compound, space group, theory, maximum absolute local magnetic moment on Ir (atomic-sphere integration) [Bohr magnetons]
FrIrTeO6, Imma, HSE, 0.80